* monoclinic lanthanum vanadate, Mo(V): HSE06 transition level above valence band (+1/0) 4.00 eV, transition level below conduction band (+1/0) 1.15 eV
* 2H-molybdenum ditelluride (P6_3/mmc), Nb(Mo): r²SCAN+rVV10 with HSE06 band edges transition level above valence band (0/-1) 0.08 eV, transition level below conduction band (0/-1) 1.11 eV
* Ga2SrGe2O8 (P2_1/c), V(Ga), crystallographic site 4e, x/a = 0.43, y/b = 0.08, z/c = 0.73: r²SCAN with HSE06 band edges (remark: further charges may be stable) transition level above valence band (+2/+1) 1.17 eV, transition level below conduction band (+2/+1) 3.98 eV, transition level above valence band (+1/0) 2.07 eV, transition level below conduction band (+1/0) 3.08 eV, transition level above valence band (0/-1) 2.17 eV, transition level below conduction band (0/-1) 2.98 eV
* RhBiS (P2_13), F(S): r²SCAN with HSE06 band edges (remark: further charges may be stable) transition level above valence band (+1/0) 0.93 eV, transition level below conduction band (+1/0) 0.01 eV
* PbZrO3 (Pbam), F on O's site, site 4g at 0.2 0.9 0: r²SCAN with HSE06 band edges (remark: further charges may be stable) transition level above valence band (+1/-1) 3.56 eV, transition level below conduction band (+1/-1) 0.30 eV
* Sn2PtFeTa2 (I-42d), H(i): r²SCAN with HSE06 band edges transition level above valence band (+1/-1) 1.15 eV, transition level below conduction band (+1/-1) 0.25 eV
* Zn2La2O5 (Pnma), Zr(La): DD-RSH-CAM transition level above valence band (+1/-1) 4.03 eV, transition level below conduction band (+1/-1) 0.69 eV
* hexaindium heptasulfide (In6S7) (P2_1/m), V(In), crystallographic site 2e, x/a = 0.47, y/b = 0.25, z/c = 0.78: r²SCAN with HSE06 band edges transition level above valence band (+3/+1) 0.13 eV, transition level below conduction band (+3/+1) 0.67 eV, transition level above valence band (+1/-1) 0.18 eV, transition level below conduction band (+1/-1) 0.62 eV
* AgAcCaTe3 (P2_1/m), V(Ag): DD-RSH-CAM (remark: further charges may be stable) transition level above valence band (0/-1) 0.06 eV, transition level below conduction band (0/-1) 1.63 eV
* Mg2Ti3O8 (P63mc), interstitial H: DD-RSH-CAM (remark: further charges may be stable) transition level above valence band (+1/0) 4.72 eV
* Cd2HgS3 (Cc), S(i): r²SCAN+rVV10 with HSE06 band edges transition level above valence band (+2/+1) 0.32 eV, transition level below conduction band (+2/+1) 1.20 eV, transition level above valence band (+1/0) 0.60 eV, transition level below conduction band (+1/0) 0.93 eV
* Hf3O3N2 (Cm), Al(Hf), crystallographic site 2a located at 0, 0, 0: r²SCAN with HSE06 band edges (remark: further charges may be stable) transition level above valence band (0/-1) 0.48 eV, transition level below conduction band (0/-1) 3.94 eV